Calculated properties

* orthorhombic Mn2LiTe3 (Imm2, #44): r2SCAN, quasi-harmonic to first order, at constant pressure, with the electrons' part, if any heat capacity at constant pressure at 300 K by r2SCAN 144.6 J/(mol K)
* rhombohedral SnGeO3 (R-3, #148): r2SCAN+rVV10 isochoric heat capacity (50 K) 15.0 J/(mol K), isochoric heat capacity (100 K) 37.5 J/(mol K), isochoric heat capacity (200 K) 72.0 J/(mol K), isochoric heat capacity (298 K) 92.5 J/(mol K), isochoric heat capacity (600 K) 114.5 J/(mol K), isochoric heat capacity (1000 K) 121.0 J/(mol K)
* Cu4AgCd2 (R-3): a learned potential, quasi-harmonic to first order, at constant pressure, without any electrons' part, on a structure that the potential relaxed and DFT didn't heat capacity at constant pressure at 300 K by a learned potential 174.3 J/(mol K)
* rhombohedral Ti2MnS4 (R3m, #160): DFT-r2SCAN energy above hull 39 meV/atom, cohesive energy 4.94 eV/atom, states at Fermi level 0.27 per eV per atom, unenhanced Sommerfeld coefficient 4.41 mJ/(mol K²), density 3.45 g/cm³
* zircon-type CrGdO4(110) surface, 5.1 Å thick: PBEsol+DMFT electronic heat capacity coefficient γ 41.274 mJ/(mol K²)
* BiSiSe3 (R-3): r2SCAN+rVV10 density at 300 K 5.68 g/cm³, static bulk modulus 23 GPa, bulk modulus at 0 K 23 GPa, bulk modulus at 300 K 21 GPa, heat capacity at constant pressure at 300 K 116.5 J/(mol K), specific heat at 300 K 0.245 J/(g K)
* AuTi, (100)-cut slab, ca. 14 Å thick, outermost gold exchanged for platinum: PBEsol+DMFT electronic heat capacity coefficient γ 9.886 mJ/(mol K²)
* tetragonal MnSrP (P4/nmm, #129), 4.5 GPa: PBEsol+DMFT electronic heat capacity coefficient γ 28.308 mJ/(mol K²)
* HfTiNiSi3 (Pm): PBEsol+DMFT electronic heat capacity coefficient γ 12.372 mJ/(mol K²)
* half-Heusler RhThSb: r2SCAN+rVV10 vibrational entropy (50 K) 16.8 J/(mol K), vibrational entropy (100 K) 49.8 J/(mol K), vibrational entropy (200 K) 95.4 J/(mol K), vibrational entropy (298 K) 123.9 J/(mol K), vibrational entropy (600 K) 175.5 J/(mol K), vibrational entropy (1000 K) 213.6 J/(mol K)
* monoclinic AlGa2ScO6 (C2/c, #15): DFT-r2SCAN isochoric heat capacity (50 K) 15 J/(mol K), isochoric heat capacity (100 K) 58 J/(mol K), isochoric heat capacity (200 K) 133 J/(mol K), isochoric heat capacity (298 K) 178 J/(mol K), isochoric heat capacity (600 K) 227 J/(mol K), isochoric heat capacity (1000 K) 241 J/(mol K)
* Nb2ReB2 (P4/mbm): r2SCAN, harmonic ratio of the lowest phonon gap's upper edge to its lower (1 if there is no gap) by r2SCAN 1.76, zero-point energy by r2SCAN 62.8 meV per atom, vibrational entropy at 298 K by r2SCAN 98.5 J/(mol K)
* Sr2Ga3 (Cmcm): r2SCAN, harmonic ratio of the lowest phonon gap's upper edge to its lower (1 if there is no gap) by r2SCAN 1, zero-point energy by r2SCAN 21.4 meV per atom, vibrational entropy at 298 K by r2SCAN 209.0 J/(mol K)
* RhAsO4 (I41md): DFT-r2SCAN vibrational entropy (50 K) 3.0 J/(mol K), vibrational entropy (100 K) 17.4 J/(mol K), vibrational entropy (200 K) 57.0 J/(mol K), vibrational entropy (298 K) 93.6 J/(mol K), vibrational entropy (600 K) 178.8 J/(mol K), vibrational entropy (1000 K) 250.2 J/(mol K)
* Sc2Pd6B (R-3m): DFT-r2SCAN energy above hull 0.0 meV/atom, cohesive energy 5.12 eV/atom, states at Fermi level 0.35 per eV per atom, unenhanced Sommerfeld coefficient 7.47 mJ/(mol K²), density 9.11 g/cm³
* tetragonal Bi2PdRuZr2 (I-42d, #122): DFT-r2SCAN isochoric heat capacity (50 K) 51.0 J/(mol K), isochoric heat capacity (100 K) 105.6 J/(mol K), isochoric heat capacity (200 K) 136.2 J/(mol K), isochoric heat capacity (298 K) 143.4 J/(mol K), isochoric heat capacity (600 K) 148.2 J/(mol K), isochoric heat capacity (1000 K) 148.8 J/(mol K)
* tetragonal Sn2CuPdLa (P4/nmm, #129): DFT-r2SCAN energy above hull 19 meV/atom, cohesive energy 4.36 eV/atom, states at Fermi level 0.41 per eV per atom, unenhanced Sommerfeld coefficient 4.85 mJ/(mol K²), density 8.22 g/cm³, formation energy with spin-orbit coupling -0.668 eV/atom
* Cs7Au4At (Cm): DFT-r2SCAN energy above hull 55 meV/atom, states at Fermi level 0.72 per eV per atom, unenhanced Sommerfeld coefficient 20.4 mJ/(mol K²), density 4.91 g/cm³, formation energy with spin-orbit coupling -0.411 eV/atom
* SbPO4 (P21/m): PBEsol, harmonic ratio of the lowest phonon gap's upper edge to its lower (1 if there is no gap) by PBEsol 1.03, zero-point energy by PBEsol 81.6 meV per atom, vibrational entropy at 298 K by PBEsol 121.2 J/(mol K)
* monoclinic Pt2Rh3B2 (C2/m, #12): DFT-r2SCAN energy above hull 98 meV/atom, cohesive energy 5.95 eV/atom, states at Fermi level 0.85 per eV per atom, unenhanced Sommerfeld coefficient 14.07 mJ/(mol K²), density 13.91 g/cm³, formation energy with spin-orbit coupling -0.211 eV/atom
* orthorhombic Pb3Pt2PdCe2Ca (Amm2, #38): DFT-r2SCAN energy above hull 0.0 meV/atom, cohesive energy 4.65 eV/atom, states at Fermi level 0.69 per eV per atom, unenhanced Sommerfeld coefficient 14.67 mJ/(mol K²), density 11.07 g/cm³, formation energy with spin-orbit coupling -0.855 eV/atom
* orthorhombic RhNdGe2 (Cmcm, #63): DFT-r2SCAN energy above hull 0.0 meV/atom, states at Fermi level 0.45 per eV per atom, unenhanced Sommerfeld coefficient 4.24 mJ/(mol K²), density 8.15 g/cm³
* orthorhombic Sn3Au2Ba3 (Cmcm, #63): DFT-r2SCAN energy above hull 43 meV/atom, cohesive energy 3.62 eV/atom, states at Fermi level 0.73 per eV per atom, unenhanced Sommerfeld coefficient 13.68 mJ/(mol K²), density 7.16 g/cm³, formation energy with spin-orbit coupling -0.780 eV/atom
* tetragonal Pt2Hf2Sr (I4/mmm, #139): DFT-r2SCAN energy above hull 67 meV/atom, cohesive energy 6.09 eV/atom, states at Fermi level 0.55 per eV per atom, unenhanced Sommerfeld coefficient 6.45 mJ/(mol K²), density 11.86 g/cm³, formation energy with spin-orbit coupling -0.916 eV/atom
* monoclinic Sc2NiO5 (C2/m, #12): PET-MAD, harmonic, on a structure that the potential relaxed and DFT didn't ratio of the lowest phonon gap's upper edge to its lower (1 if there is no gap) by a learned potential 1, zero-point energy by a learned potential 75.6 meV per atom, vibrational entropy at 298 K by a learned potential 116.0 J/(mol K)
* BaMg4Ga (Pmma): DFT-r2SCAN energy above hull 37 meV/atom, cohesive energy 2.12 eV/atom, states at Fermi level 0.37 per eV per atom, unenhanced Sommerfeld coefficient 5.22 mJ/(mol K²), density 3.08 g/cm³
* ScMg2Sn (P4/mmm): r2SCAN, harmonic ratio of the lowest phonon gap's upper edge to its lower (1 if there is no gap) by r2SCAN 1, zero-point energy by r2SCAN 33.1 meV per atom, vibrational entropy at 298 K by r2SCAN 126.0 J/(mol K)
* tetragonal AlRu2Si(110) surface (P4/mmm, #123), 6.2 Å thick: PBEsol+DMFT electronic heat capacity coefficient γ 6.816 mJ/(mol K²)
* MgZn2-type Au2K: r2SCAN, harmonic vibrational entropy at 298 K by r2SCAN 142.8 J/(mol K), highest phonon at Γ without the LO shift by r2SCAN 158 cm⁻¹, most imaginary phonon (negative, or 0 if there is none) by r2SCAN 0 cm⁻¹, lowest optical phonon at Γ (negative if imaginary) by r2SCAN 33 cm⁻¹, mean phonon frequency by r2SCAN 94 cm⁻¹, zero-point energy by r2SCAN 17.5 meV per atom
* rhombohedral ZnCo4V3 (R-3m, #166): PBEsol+DMFT electronic heat capacity coefficient γ 77.200 mJ/(mol K²)
* tetragonal CmIr2P2 (P4/nmm, #129): DFT-r2SCAN energy above hull 0.0 meV/atom, cohesive energy 6.00 eV/atom, states at Fermi level 0.33 per eV per atom, unenhanced Sommerfeld coefficient 0.95 ×10⁻⁴ k_B/K per atom, density 14.09 g/cm³, net moment 0.00 μB per formula unit
* tetragonal Ga5In3Sr2 (P-4m2, #115): DFT-r2SCAN energy above hull 38 meV/atom, cohesive energy 2.91 eV/atom, states at Fermi level 0.22 per eV per atom, unenhanced Sommerfeld coefficient 5.1 mJ/(mol K²), density 5.97 g/cm³